DFT results

niobium iron antimonide (NbFeSb) (No. 216)
functional: r²SCAN shifted to the HSE06 gap
long-wavelength refractive index: 4.28
electronic dielectric constant: 18.3
n(589 nm): 5.48
direct absorption edge (α = 1 μm⁻¹): 2.15 eV
computed onset energy in excess of the band gap Eg: 0.89 eV
direct absorption edge (α = 10 μm⁻¹): 2.58 eV

Y(SH)S (No. 11)
functional: r²SCAN shifted to the HSE06 gap
long-wavelength refractive index: 2.28
electronic dielectric constant: 5.22
n(589 nm): 2.39
birefringence Δn at long wavelengths: 0.086
birefringence at 589 nm: 0.103
Abbe number: 16

sodium uranium iodide (NaUI₄) (No. 12)
functional: r²SCAN+rVV10 shifted to the HSE06 gap
long-wavelength refractive index: 2.00
electronic dielectric constant: 4.01
n(589 nm): 2.08
birefringence Δn at long wavelengths: 0.096
birefringence at 589 nm: 0.130
direct absorption edge (α = 1 μm⁻¹): 1.88 eV

YMnInS3 (Pnma)
functional: r²SCAN+rVV10 shifted to the HSE06 gap
long-wavelength refractive index: 2.61
electronic dielectric constant: 6.81
n(589 nm): 2.89
birefringence Δn at long wavelengths: 0.025
birefringence at 589 nm: 0.027
direct absorption edge (α = 1 μm⁻¹): 2.56 eV

C15H18O2 (P-1)
functional: r²SCAN+rVV10 shifted to the HSE06 gap
long-wavelength refractive index: 1.73
electronic dielectric constant: 2.99
n(589 nm): 1.78
birefringence Δn at long wavelengths: 0.297
birefringence at 589 nm: 0.351
Abbe number: 17

NiFe3V2(PO4)6 (P1)
functional: r²SCAN+U shifted to the HSE06 gap
long-wavelength refractive index: 1.95
electronic dielectric constant: 3.81
n(589 nm): 2.06
birefringence Δn at long wavelengths: 0.063
birefringence at 589 nm: 0.217
direct absorption edge (α = 1 μm⁻¹): 1.86 eV

cesium potassium bismuth oxide (CsK₃Bi₂O₅) (No. 8)
functional: r²SCAN shifted to the HSE06 gap
long-wavelength refractive index: 1.83
electronic dielectric constant: 3.36
n(589 nm): 1.89
birefringence Δn at long wavelengths: 0.078
birefringence at 589 nm: 0.090
Abbe number: 19

barium actinium silver sulfide (BaAcAgS₃) (No. 63)
functional: r²SCAN+rVV10 shifted to the HSE06 gap
long-wavelength refractive index: 2.35
electronic dielectric constant: 5.51
n(589 nm): 2.47
birefringence Δn at long wavelengths: 0.059
birefringence at 589 nm: 0.068
Abbe number: 14

sodium strontium gold selenide (NaSrAuSe₂) (No. 13)
functional: r²SCAN+rVV10 shifted to the HSE06 gap
long-wavelength refractive index: 2.32
electronic dielectric constant: 5.39
n(589 nm): 2.47
birefringence Δn at long wavelengths: 0.293
birefringence at 589 nm: 0.358
Abbe number: 12

lithium samarium holmium sulfide (Li₃SmHo₂S₆) (No. 12)
functional: r²SCAN shifted to the HSE06 gap
long-wavelength refractive index: 2.33
electronic dielectric constant: 5.43
n(589 nm): 2.45
birefringence Δn at long wavelengths: 0.099
birefringence at 589 nm: 0.120
Abbe number: 15

Ca4Si3O9(OH)2 (Ama2)
functional: r²SCAN shifted to the HSE06 gap
long-wavelength refractive index: 1.63
electronic dielectric constant: 2.67
n(589 nm): 1.65
birefringence Δn at long wavelengths: 0.003
birefringence at 589 nm: 0.003
Abbe number: 68
observed: Ca4Si3O9(OH)2 (foshagite, P-1): refractive index 1.594 (at 589 nm, middle principal value)

potassium lead bismuth bromide (KPbBiBr₆) (No. 163)
functional: r²SCAN+rVV10 shifted to the HSE06 gap
long-wavelength refractive index: 2.04
electronic dielectric constant: 4.17
n(589 nm): 2.14
birefringence Δn at long wavelengths: 0.027
birefringence at 589 nm: 0.033
Abbe number: 15

Sr(SH)₂ (No. 164)
functional: r²SCAN+rVV10 shifted to the HSE06 gap
long-wavelength refractive index: 1.81
electronic dielectric constant: 3.28
n(589 nm): 1.86
birefringence Δn at long wavelengths: 0.019
birefringence at 589 nm: 0.031
Abbe number: 26

sodium lithium osmium oxide (Na₄LiOsO₆) (No. 12)
functional: r²SCAN shifted to the HSE06 gap
long-wavelength refractive index: 2.30
electronic dielectric constant: 5.29
n(589 nm): 1.75
birefringence Δn at long wavelengths: 0.256
birefringence at 589 nm: 1.267
direct absorption edge (α = 1 μm⁻¹): 1.63 eV

K3BiO3 (I-43m)
functional: r²SCAN shifted to the HSE06 gap
long-wavelength refractive index: 1.79
electronic dielectric constant: 3.22
n(589 nm): 1.85
Abbe number: 18
direct absorption edge (α = 1 μm⁻¹): 4.10 eV
computed onset energy in excess of the band gap Eg: 0.02 eV

C₁₁H₁₀N₂O₂ (No. 4)
functional: r²SCAN+rVV10 shifted to the HSE06 gap
long-wavelength refractive index: 1.78
electronic dielectric constant: 3.17
n(589 nm): 1.83
birefringence Δn at long wavelengths: 0.254
birefringence at 589 nm: 0.294
Abbe number: 23

Bi17W3O33 (P1)
functional: r²SCAN+U shifted to the HSE06 gap
long-wavelength refractive index: 2.57
electronic dielectric constant: 6.63
n(589 nm): 2.54
birefringence Δn at long wavelengths: 0.239
birefringence at 589 nm: 0.348
direct absorption edge (α = 1 μm⁻¹): 1.54 eV

lanthanum magnesium aluminum sulfide (La₃MgAlS₇) (No. 173)
functional: r²SCAN shifted to the HSE06 gap
long-wavelength refractive index: 2.41
electronic dielectric constant: 5.81
n(589 nm): 2.53
birefringence Δn at long wavelengths: 0.038
birefringence at 589 nm: 0.042
Abbe number: 16

Cs2Rb3CuSb2 (R-3m)
functional: r²SCAN+rVV10 shifted to the HSE06 gap
long-wavelength refractive index: 2.52
electronic dielectric constant: 6.37
n(589 nm): 3.41
birefringence Δn at long wavelengths: 0.280
birefringence at 589 nm: 0.832
direct absorption edge (α = 1 μm⁻¹): 2.06 eV

beta-TaON (P21/c)
functional: r²SCAN shifted to the HSE06 gap
long-wavelength refractive index: 2.68
electronic dielectric constant: 7.16
n(589 nm): 2.81
birefringence Δn at long wavelengths: 0.194
birefringence at 589 nm: 0.240
Abbe number: 17

barium cobalt protactinium oxide (BaCoPaO₅) (No. 15)
functional: r²SCAN+U shifted to the HSE06 gap
long-wavelength refractive index: 2.01
electronic dielectric constant: 4.02
n(589 nm): 2.08
birefringence Δn at long wavelengths: 0.096
birefringence at 589 nm: 0.116
Abbe number: 16

lithium calcium chromium nitride (Li₃CaCrN₃) (No. 148)
functional: r²SCAN shifted to the HSE06 gap
long-wavelength refractive index: 2.60
electronic dielectric constant: 6.76
n(589 nm): 3.35
birefringence Δn at long wavelengths: 0.264
birefringence at 589 nm: 1.825
direct absorption edge (α = 1 μm⁻¹): 1.90 eV

Ta2RhIrSn2 (Pm)
functional: r²SCAN shifted to the HSE06 gap
long-wavelength refractive index: 4.02
electronic dielectric constant: 16.2
n(589 nm): 5.09
birefringence Δn at long wavelengths: 0.002
birefringence at 589 nm: 0.012
direct absorption edge (α = 1 μm⁻¹): 2.18 eV

Ge2SiSe6 (C2/c)
functional: r²SCAN+rVV10 shifted to the HSE06 gap
long-wavelength refractive index: 2.66
electronic dielectric constant: 7.07
n(589 nm): 3.00
birefringence Δn at long wavelengths: 0.130
birefringence at 589 nm: 0.196
direct absorption edge (α = 1 μm⁻¹): 2.26 eV

C₈H₂₄Cl₂N₄ (No. 14)
functional: r²SCAN+rVV10 shifted to the HSE06 gap
long-wavelength refractive index: 1.59
electronic dielectric constant: 2.53
n(589 nm): 1.61
birefringence Δn at long wavelengths: 0.016
birefringence at 589 nm: 0.017
Abbe number: 61

C₄H₁₆In₂N₂Sb₂Se₇ (No. 15)
functional: r²SCAN+rVV10 shifted to the HSE06 gap
long-wavelength refractive index: 2.28
electronic dielectric constant: 5.22
n(589 nm): 2.45
birefringence Δn at long wavelengths: 0.200
birefringence at 589 nm: 0.264
Abbe number: 9.8

NaTlTiCl6 (P312)
functional: r²SCAN+rVV10 shifted to the HSE06 gap
long-wavelength refractive index: 1.97
electronic dielectric constant: 3.88
n(589 nm): 2.12
birefringence Δn at long wavelengths: 0.029
birefringence at 589 nm: 0.051
direct absorption edge (α = 1 μm⁻¹): 2.65 eV

Ruddlesden-Popper Sr₃Cr₂O₇ (No. 139)
functional: r²SCAN+U shifted to the HSE06 gap
long-wavelength refractive index: 2.35
electronic dielectric constant: 5.53
n(589 nm): 2.67
birefringence Δn at long wavelengths: 0.420
birefringence at 589 nm: 0.899
direct absorption edge (α = 1 μm⁻¹): 2.54 eV

cesium lithium yttrium chloride (CsLiYCl₅) (No. 15)
functional: r²SCAN+rVV10 shifted to the HSE06 gap
long-wavelength refractive index: 1.64
electronic dielectric constant: 2.70
n(589 nm): 1.66
birefringence Δn at long wavelengths: 0.023
birefringence at 589 nm: 0.025
Abbe number: 43

RaCdOTe (No. 186)
functional: r²SCAN+rVV10 shifted to the HSE06 gap
long-wavelength refractive index: 2.34
electronic dielectric constant: 5.46
n(589 nm): 2.52
birefringence Δn at long wavelengths: 0.156
birefringence at 589 nm: 0.252
direct absorption edge (α = 1 μm⁻¹): 2.42 eV

silver copper fluoride (AgCuF₃) (No. 15)
functional: r²SCAN shifted to the HSE06 gap
long-wavelength refractive index: 1.78
electronic dielectric constant: 3.15
n(589 nm): 1.84
birefringence Δn at long wavelengths: 0.041
birefringence at 589 nm: 0.045
Abbe number: 15

uranium neptunium oxide (UNp₂O₆) (No. 71)
functional: r²SCAN shifted to the HSE06 gap
long-wavelength refractive index: 2.58
electronic dielectric constant: 6.67
n(589 nm): 3.69
birefringence Δn at long wavelengths: 0.586
birefringence at 589 nm: 1.811
direct absorption edge (α = 1 μm⁻¹): 2.00 eV